First-principles data

With PBEsol+D3(BJ), we obtain for monoclinic Sn₂Mg₂P₃As (space group C2, #5) a unit-cell volume of 396.5 Å³ and a number of formula units Z of 2. With PBE, we obtain for PrCo12B6 (space group R-3m) a unit-cell volume (hexagonal axes, 57 atoms) of 572.9 Å³. Calculations on Au4In3Sn5 (space group P-4m2) with r2SCAN yield a unit-cell volume of 296.2 Å³, a number of formula units Z of 1 and a volume per atom of 24.68 Å³. With r2SCAN+U, we obtain for rhombohedral FeCuBi₂O₆ (space group R3, #146) a unit-cell volume (hexagonal axes, 30 atoms) of 363.0 Å³ and a volume per atom of 12.10 Å³. With r2SCAN, we obtain for Co2Zn (space group Cmcm) a unit-cell volume of 140.4 Å³ and a number of formula units Z of 4. With MACE-MPA-0 (machine-learned potential), we obtain for orthorhombic SnSiO₄ (space group Pmma, #51) a unit-cell volume of 271.8 Å³, a number of formula units Z of 2 and a volume per atom of 22.65 Å³. Calculations on monoclinic Mn₄Pt₃Co (space group C2/m, #12) with PBEsol (remark: not the ground state) yield a unit-cell volume of 218.4 Å³ and a number of formula units Z of 2. Calculations on tetragonal ordered Si₀.₅Ge₀.₅ (space group I4̄m2, #119) with WC yield a unit-cell volume (4 atoms) of 68.35 Å³ and a volume per atom of 17.09 Å³. Calculations on Na2Li2SrP2 (space group R-3m) with r2SCAN+rVV10 yield a unit-cell volume (hexagonal axes, Z = 3) of 433.4 Å³. Calculations on tetragonal IrRuNaP₂ (space group I4̄m2, #119) with r2SCAN yield a unit-cell volume (Z = 2) of 156.9 Å³. Calculations on trigonal silicon carbide (space group P3m1, #156) with r2SCAN yield a unit-cell volume (Z = 5) of 103.3 Å³ and a volume per atom of 10.33 Å³. Calculations on monoclinic SnGeSi₆ (space group Cm, #8) with r2SCAN yield a unit-cell volume of 351.7 Å³ and a number of formula units Z of 2. Calculations on orthorhombic NiIrW₂ (space group Pmm2, #25) with SevenNet-l3i5 (machine-learned potential) yield a unit-cell volume of 57.45 Å³ and a number of atoms in the cell of 4. With r2SCAN, we obtain for monoclinic U₂SrS₅ (space group P2₁/c, #14) a unit-cell volume (Z = 4) of 735.4 Å³ and a volume per atom of 22.98 Å³. With BLYP, we obtain for cubic NiSc (space group Pm3̄m, #221) a unit-cell volume (Z = 1) of 32.80 Å³ and a volume per atom of 16.40 Å³. Calculations on hexagonal SnCuSr (space group P6₃/mmc, #194) with PET-OMAD-S (machine-learned potential) yield a unit-cell volume (Z = 2) of 157.8 Å³ and a volume per atom of 26.30 Å³. With r2SCAN, we obtain for orthorhombic AuCu₂Sc (space group Pmmn, #59) a unit-cell volume of 121.5 Å³ and a number of formula units Z of 2. With r2SCAN, we obtain for Ni2PdSn4 (space group C2/m) a unit-cell volume (Z = 2) of 262.2 Å³. With revPBE+D3, we obtain for SrCrO4 (space group P21/c) a unit-cell volume (Z = 4) of 352.1 Å³. Calculations on hexagonal Al₂Zr₆P (space group P6̄2m, #189) with PBEsol yield a unit-cell volume (Z = 1) of 178.7 Å³ and a volume per atom of 19.86 Å³. Calculations on cubic NbGaSr₂O₆ (space group Fm3̄m, #225) with PBEsol yield a unit-cell volume (Z = 4) of 488.9 Å³. Calculations on orthorhombic Hg₃ZnSe₄ (space group Amm2, #38) with PET-MAD-S 1.6 (machine-learned potential) yield a unit-cell volume of 445.6 Å³ and a number of formula units Z of 2. Calculations on orthorhombic GeSnO₄ (space group Pmmm, #47) with rigid-ion Morse (force field) yield a unit-cell volume of 128.3 Å³, a number of formula units Z of 2 and a volume per atom of 10.69 Å³. With BLYP, we obtain for NaCu2VSe4 (space group P-42m) a unit-cell volume of 244.9 Å³ and a number of atoms in the cell of 8.